First-principles data

tetragonal Hf<sub>4</sub>AlSi (I422, #97)
functional: DFT-r2SCAN
bulk modulus: 132 GPa

tetragonal Sr<sub>2</sub>PdSn<sub>8</sub> (P4/mmm, #123)
functional: DFT-r2SCAN
bulk modulus: 52 GPa

tetragonal La<sub>3</sub>Si<sub>2</sub>C<sub>2</sub> (I4/mmm, #139)
functional: SevenNet-l3i5 (machine-learned potential)
bulk modulus: 70 GPa

Cs2AgAlF6 (Fm-3m)
functional: DFT-r2SCAN
bulk modulus: 53 GPa

La6FeCoSn2 (I4mm)
functional: SevenNet-l3i5 (machine-learned potential)
remark: doubtful
bulk modulus: 55 GPa

tetragonal La<sub>2</sub>IrCuAs<sub>2</sub>O<sub>2</sub> (P-4m2, #115)
functional: DFT-r2SCAN
bulk modulus: 95 GPa

monoclinic BaCu<sub>6</sub>Te<sub>6</sub>Se (P2, #3)
functional: DFT-r2SCAN
bulk modulus: 53 GPa

Sc2CoRu3 (R-3m)
functional: DFT-r2SCAN
bulk modulus: 183 GPa

hexagonal AlZr<sub>4</sub>N<sub>3</sub> (P6<sub>3</sub>/mmc, #194)
functional: DFT-PBEsol
bulk modulus: 192 GPa

cubic ScCuZnAl (F-43m, #216)
functional: DFT-r2SCAN
bulk modulus: 107 GPa

PbAs2S4 (R-3m)
functional: r2SCAN+rVV10
bulk modulus: 43 GPa

AlMoSiO5 (Pmc21)
functional: DFT-r2SCAN
bulk modulus: 141 GPa

hexagonal Mg<sub>2</sub>Mn<sub>12</sub>P<sub>7</sub> (P-6, #174)
functional: DFT-r2SCAN
bulk modulus: 100 GPa

CaY3Si8 (P-4m2)
functional: DFT-r2SCAN
bulk modulus: 82 GPa

monoclinic K<sub>4</sub>Hf<sub>3</sub>Ti<sub>9</sub>N<sub>16</sub> (Pm, #6)
functional: DFT-r2SCAN
bulk modulus: 170 GPa

orthorhombic ScTa<sub>2</sub>S<sub>4</sub> (Imm2, #44)
functional: DFT-r2SCAN
bulk modulus: 109 GPa

monoclinic CsCuAs (C2/m, #12)
functional: PET-OMAD-S (machine-learned potential)
bulk modulus: 24 GPa

cubic PtZnSn (F-43m, #216)
functional: DFT-r2SCAN
bulk modulus: 123 GPa

tetragonal SrAgGe<sub>3</sub> (I4mm, #107)
functional: PET-OMAD-S (machine-learned potential)
bulk modulus: 63 GPa

Sc3Ni2CuZn3 (P-62m)
functional: DFT-r2SCAN
bulk modulus: 108 GPa

NbVMo2 (P4/mmm)
functional: DFT-r2SCAN
bulk modulus: 230 GPa

tetragonal TiFe<sub>3</sub>Al<sub>2</sub> (P4/mmm, #123)
functional: EAM (force field)
bulk modulus: 87 GPa

tetragonal Y<sub>2</sub>ScPt<sub>7</sub>P<sub>3</sub> (I-4m2, #119)
functional: DFT-r2SCAN
bulk modulus: 178 GPa

orthorhombic Mg<sub>2</sub>FeO<sub>4</sub> (Cmmm, #65)
functional: r2SCAN+U
bulk modulus: 135 GPa